Calculated properties

Compound, Symmetry, Functional, Theoretical energy gap [eV]
RbTaNb2O8, "P1, no. 1", r2SCAN+rVV10, 2.92